{"compound": "Ca6MnAl(BO3)6", "space_group": "P-1", "method": "r²SCAN+U", "bulk modulus B0 [GPa]": 96}
{"compound": "Nb3Ti2CN4", "space_group": "P-6m2", "system": "neutral C self-interstitial (C_i), 40-atom cell", "method": "HSE06 hybrid DFT", "density of states within about 0.4 eV of the Fermi energy [states/eV per atom]": 0.287}
{"compound": "InTa4C3", "space_group": "P63/mmc", "method": "r2SCAN meta-GGA", "bulk modulus B0 [GPa]": 240}
{"compound": "La2Cu2AsO2Se", "space_group": "P4mm", "method": "r2SCAN meta-GGA", "ε″ (interband, 3 eV)": 2.4, "ε″ (interband, 5 eV)": 4.8}
{"compound": "CuAt2O6", "space_group": "P21", "method": "r²SCAN+U", "principal component of the electric field gradient at the copper site [×10²¹ V/m²]": -18.4, "EFG asymmetry (Cu)": 0.07, "absolute value of eQV_zz/h at the copper nucleus [MHz]": 97.7, "position of the highest-frequency peak in the copper NQR spectrum [MHz]": 48.9}
{"compound": "D019 Mg3Y", "space_group": "P63/mmc", "method": "SCAN+rVV10", "density of states within about 0.2 eV of the Fermi energy [states/eV per atom]": 0.778}
{"compound": "Y4AuPTe2", "space_group": "P2/m", "method": "r²SCAN+rVV10", "absorption cross section per unit volume of a small sphere in water from 400 to 700 nm [μm²/μm³]": 13, "absorption cross section per unit volume of a small sphere in water from 700 to 1350 nm [μm²/μm³]": 15}
{"compound": "ordered Ge0.25Si0.75C", "space_group": "I-42m", "system": "temperature: 300", "method": "Boltzmann equation in PET-MAD, on a structure that the potential relaxed and DFT didn't", "isotropic average of the lattice thermal conductivity κl at 300 K from MLP-based BTE calculations [W/m·K]": 179.81, "κph at 300 K along the most thermally conductive direction, from the BTE using a machine learning potential (MLP) [W/m·K]": 180.71, "smallest principal value of the MLIP-based BTE lattice thermal conductivity tensor at 300 K [W/m·K]": 177.99, "lattice thermal conductivity anisotropy ratio κ_max/κ_min at 300 K (BTE, machine-learned potential)": 1.02, "isotropic average of κl at 300 K in the absence of isotopic disorder (MLFF-based Boltzmann transport calculation) [W/m·K]": 225.20, "mean relative phonon linewidth at 300 K (BTE, machine-learning potential) [%]": 0.19}
{"compound": "CuNiSi", "space_group": "P63/mmc", "method": "r2SCAN meta-GGA", "bulk modulus B0 [GPa]": 194}
{"compound": "PbRbSbCl6", "space_group": "P312", "system": "at 0.5 GPa", "method": "r²SCANh", "calculated bandgap [eV]": 3.85}
{"compound": "GaIn2Mg8", "space_group": "C2/m", "method": "r2SCAN meta-GGA", "11 component of the elastic stiffness tensor in Voigt notation [GPa]": 74.4, "12 component of the elastic stiffness tensor in Voigt notation [GPa]": 29.8, "13 component of the elastic stiffness tensor in Voigt notation [GPa]": 31.7, "22 component of the elastic stiffness tensor in Voigt notation [GPa]": 74.7, "23 component of the elastic stiffness tensor in Voigt notation [GPa]": 30.4, "33 component of the elastic stiffness tensor in Voigt notation [GPa]": 69.5}
{"compound": "(30-1) Rh2Th5 surface", "space_group": "C2/c", "method": "r2SCAN meta-GGA", "surface energy [J m⁻²]": 1.24}